First-principles data

BiInLi2S4 (P2/c, No. 13) by r2SCAN meta-GGA → Fröhlich α_h 1.73, E_b of the large hole polaron 61.5 meV, hole large-polaron effective mass 1.094 m0, high-frequency dielectric constant ε_∞ used in the polaron model 9.19, total (electronic + ionic) dielectric constant used for polaron modeling 72.5, ⟨ħω_LO⟩ 35 meV
PbGeCl2F2 (Cm) by r2SCAN meta-GGA → Fröhlich α_h 10.34, high-frequency dielectric constant ε_∞ used in the polaron model 3.97, total (electronic + ionic) dielectric constant used for polaron modeling 43.1, ⟨ħω_LO⟩ 26 meV